DFT results

Task: estimate the DFT (r2SCAN) result for LiCuSi (No. 71).
Answer: conventional cell volume (Z = 4) 154.6 Å³

Q: What does r²SCAN+SOC give for MgLaCuAu (No. 160)?
A: The conventional cell volume (hexagonal axes, Z = 3) is 266.7 Å³ and the volume per atom is 22.23 Å³.

Q: What does r²SCAN-L give for phi-AgIn₂ (No. 140)?
A: The conventional cell volume is 277.0 Å³ and the number of formula units Z is 4.

Q: What does DFT (r2SCAN) give for Zr3Ge (P42/n)?
A: The conventional cell volume (Z = 8) is 675.5 Å³.

Task: estimate the DFT (r2SCAN) result for SnSeO (No. 144).
Answer: conventional cell volume 228.1 Å³ and number of formula units Z 3

Task: estimate the DFT (r2SCAN) result for Sr2InSn (P21/m).
Answer: conventional cell volume 285.1 Å³ and number of formula units Z 2

Q: What does DFT (LDA) give for Mo₃Rh₂Pt (No. 156)?
A: The conventional cell volume is 86.69 Å³ and the number of formula units Z is 1.

Q: What does DFT (r2SCAN) give for TaWOs₄Al₂ (No. 123)?
A: The conventional cell volume (8 atoms) is 116.5 Å³ and the volume per atom is 14.56 Å³.